MgSc₂O₄ (Fd-3m, no. 227), hole carriers / r2SCAN + SOC / maximum S²σ/τ at 300 K: 26 ×10¹⁰ W/(m K² s) / maximum S²σ/τ at 600 K: 50 ×10¹⁰ W/(m K² s) / maximum S²σ/τ at 900 K: 58 ×10¹⁰ W/(m K² s)
orthorhombic BaF2 (Pnma), holes / HSE06 + SOC (remark: The holes are so heavy that they may hop rather than move in bands, which the calculation assumes) / maximum S²σ/τ at 300 K: 14 ×10¹⁰ W/(m K² s) / maximum S²σ/τ at 600 K: 17 ×10¹⁰ W/(m K² s) / maximum S²σ/τ at 900 K: 17 ×10¹⁰ W/(m K² s)
anhydrite II (CaSO₄), hole carriers / r2SCAN + SOC / maximum S²σ/τ at 300 K: 16 ×10¹⁰ W/(m K² s) / maximum S²σ/τ at 600 K: 31 ×10¹⁰ W/(m K² s) / maximum S²σ/τ at 900 K: 37 ×10¹⁰ W/(m K² s)
mullite-type Bi₂Al₄O₉, hole carriers / r2SCAN + SOC / maximum S²σ/τ at 300 K: 12 ×10¹⁰ W/(m K² s) / maximum S²σ/τ at 600 K: 25 ×10¹⁰ W/(m K² s) / maximum S²σ/τ at 900 K: 28 ×10¹⁰ W/(m K² s)
Sr₂ZnS₃ (Pnma, no. 62), CB electrons / HSE06 + SOC / maximum S²σ/τ at 300 K: 3.3 ×10¹⁰ W/(m K² s) / maximum S²σ/τ at 600 K: 9.9 ×10¹⁰ W/(m K² s) / maximum S²σ/τ at 900 K: 19 ×10¹⁰ W/(m K² s)
Cd₂UO₅ (C2/c, no. 15), CB electrons / r2SCAN + SOC (remark: The electrons are so heavy that they may hop rather than move in bands, which the calculation assumes) / maximum S²σ/τ at 300 K: 1.5 ×10¹⁰ W/(m K² s) / maximum S²σ/τ at 600 K: 0.81 ×10¹⁰ W/(m K² s) / maximum S²σ/τ at 900 K: 0.56 ×10¹⁰ W/(m K² s)
Cu2SiO3 (Cmc21), electrons / r2SCAN + SOC / maximum S²σ/τ at 300 K: 4.0 ×10¹⁰ W/(m K² s) / maximum S²σ/τ at 600 K: 11 ×10¹⁰ W/(m K² s) / maximum S²σ/τ at 900 K: 20 ×10¹⁰ W/(m K² s)
Zr₂Pt₂InSb (I-42d, no. 122), hole carriers / HSE06 + SOC / maximum S²σ/τ at 300 K: 8.2 ×10¹⁰ W/(m K² s) / maximum S²σ/τ at 600 K: 19 ×10¹⁰ W/(m K² s) / maximum S²σ/τ at 900 K: 27 ×10¹⁰ W/(m K² s)
pyrite-type RuSe₂, CB electrons / HSE06 + SOC / maximum S²σ/τ at 300 K: 2.4 ×10¹⁰ W/(m K² s) / maximum S²σ/τ at 600 K: 6.5 ×10¹⁰ W/(m K² s) / maximum S²σ/τ at 900 K: 11 ×10¹⁰ W/(m K² s)
Cu₂InAlTe₄ (I-4, no. 82), CB electrons / HSE06 + SOC / peak thermoelectric power factor per relaxation time at 300 K for a thermopower magnitude of 100 μV/K or more: 6.8 ×10¹⁰ W/(m K² s)
ZnInAlSe₄ (I-4, no. 82), CB electrons / r2SCAN + SOC / maximum S²σ/τ at 300 K: 2.6 ×10¹⁰ W/(m K² s) / maximum S²σ/τ at 600 K: 9.4 ×10¹⁰ W/(m K² s) / maximum S²σ/τ at 900 K: 19 ×10¹⁰ W/(m K² s)
Pb3Ga3Ge2SbO14 (P321), electrons / r2SCAN + SOC / maximum S²σ/τ at 300 K: 3.1 ×10¹⁰ W/(m K² s) / maximum S²σ/τ at 600 K: 8.2 ×10¹⁰ W/(m K² s) / maximum S²σ/τ at 900 K: 14 ×10¹⁰ W/(m K² s)
Sr₂PN₃ (Cmce, no. 64), hole carriers / HSE06 + SOC / maximum S²σ/τ at 300 K: 11 ×10¹⁰ W/(m K² s) / maximum S²σ/τ at 600 K: 26 ×10¹⁰ W/(m K² s) / maximum S²σ/τ at 900 K: 38 ×10¹⁰ W/(m K² s)
ZrRh3B (Pm-3m), electrons / r2SCAN + SOC (remark: The undoped crystal's own electrons and holes change the coefficient by 10 μV/K or more up to 10²⁰ per cm³ at 300 K, up to 10²⁰ at 600 K and up to 10²⁰ at 900 K, and the second set's often at heavier doping and lower temperature too. Those values, of which some even have their sign reversed, hang on the overlap, and on giving electrons and holes the same relaxation time. r2SCAN can close a real gap. HSE06 gives these bands no gap) / maximum S²σ/τ at 300 K: 2.5 ×10¹⁰ W/(m K² s) / maximum S²σ/τ at 600 K: 11 ×10¹⁰ W/(m K² s) / maximum S²σ/τ at 900 K: 22 ×10¹⁰ W/(m K² s)
Zn₂ScSbO₆ (R3, no. 146), CB electrons / HSE06 + SOC / maximum S²σ/τ at 300 K: 2.4 ×10¹⁰ W/(m K² s) / maximum S²σ/τ at 600 K: 6.6 ×10¹⁰ W/(m K² s) / maximum S²σ/τ at 900 K: 12 ×10¹⁰ W/(m K² s)
BaHfOS₂ (P4/mmm, no. 123), hole carriers / HSE06 + SOC / peak thermoelectric power factor per relaxation time at 300 K for a thermopower magnitude of 100 μV/K or more: 11 ×10¹⁰ W/(m K² s)
Sb2TeS2 (R-3m), holes / r2SCAN + SOC (remark: The undoped crystal's own electrons and holes change the coefficient by 10 μV/K or more up to 10¹⁸ per cm³ at 600 K and up to 10¹⁹ at 900 K, and the second set's often at heavier doping and lower temperature too. Those values, of which some even have their sign reversed, hang on the gap, and on giving electrons and holes the same relaxation time. r2SCAN usually makes a gap too narrow. HSE06 gives these bands a gap of 1.08 eV) / maximum S²σ/τ at 300 K: 31 ×10¹⁰ W/(m K² s) / maximum S²σ/τ at 600 K: 71 ×10¹⁰ W/(m K² s) / maximum S²σ/τ at 900 K: 100 ×10¹⁰ W/(m K² s)
Ba₄SrAu₂O₈ (I4/mmm, no. 139), hole carriers / HSE06 + SOC / maximum S²σ/τ at 300 K: 10 ×10¹⁰ W/(m K² s) / maximum S²σ/τ at 600 K: 23 ×10¹⁰ W/(m K² s) / maximum S²σ/τ at 900 K: 29 ×10¹⁰ W/(m K² s)
CdZnSi₂P₄ (I-4, no. 82), hole carriers / r2SCAN + SOC / maximum S²σ/τ at 300 K: 22 ×10¹⁰ W/(m K² s) / maximum S²σ/τ at 600 K: 61 ×10¹⁰ W/(m K² s) / maximum S²σ/τ at 900 K: 88 ×10¹⁰ W/(m K² s)
AgCuIn2Te4 (I-42m), electrons / HSE06 + SOC / peak thermoelectric power factor per relaxation time at 300 K for a thermopower magnitude of 100 μV/K or more: 1.2 ×10¹⁰ W/(m K² s) / peak thermoelectric power factor per relaxation time at 600 K for a thermopower magnitude of 100 μV/K or more: 12 ×10¹⁰ W/(m K² s)
SrCaZnAsP (Cmc21), holes / r2SCAN + SOC (remark: The undoped crystal's own electrons and holes change the coefficient by 10 μV/K or more up to 10¹⁸ per cm³ at 900 K, and the second set's often at heavier doping and lower temperature too. Those values hang on the gap, and on giving electrons and holes the same relaxation time. r2SCAN usually makes a gap too narrow. HSE06 gives these bands a gap of 1.39 eV) / maximum S²σ/τ at 300 K: 5.2 ×10¹⁰ W/(m K² s) / maximum S²σ/τ at 600 K: 18 ×10¹⁰ W/(m K² s) / maximum S²σ/τ at 900 K: 32 ×10¹⁰ W/(m K² s)
Nb₂Ru₃Ge₂ (R3m, no. 160), CB electrons / r2SCAN + SOC (remark: The undoped crystal's own electrons and holes change the coefficient by 10 μV/K or more up to 10¹⁸ per cm³ at 300 K, up to 10¹⁹ at 600 K and up to 10²⁰ at 900 K, and the second set's often at heavier doping and lower temperature too. Those values hang on the gap, and on giving electrons and holes the same relaxation time. HSE06 gives these bands a gap of 0.69 eV) / maximum S²σ/τ at 300 K: 7.5 ×10¹⁰ W/(m K² s) / maximum S²σ/τ at 600 K: 19 ×10¹⁰ W/(m K² s) / maximum S²σ/τ at 900 K: 30 ×10¹⁰ W/(m K² s)
Au2O(SeO3)2 (Pba2), holes / HSE06 + SOC (remark: The holes are so heavy that they may hop rather than move in bands, which the calculation assumes) / maximum S²σ/τ at 300 K: 5.5 ×10¹⁰ W/(m K² s) / maximum S²σ/τ at 600 K: 4.1 ×10¹⁰ W/(m K² s) / maximum S²σ/τ at 900 K: 3.8 ×10¹⁰ W/(m K² s)
CsB₉H₁₄ (P-1, no. 2), hole carriers / HSE06 + SOC (remark: The holes are so heavy that they may hop rather than move in bands, which the calculation assumes) / maximum S²σ/τ at 300 K: 5.6 ×10¹⁰ W/(m K² s) / maximum S²σ/τ at 600 K: 5.0 ×10¹⁰ W/(m K² s) / maximum S²σ/τ at 900 K: 3.9 ×10¹⁰ W/(m K² s)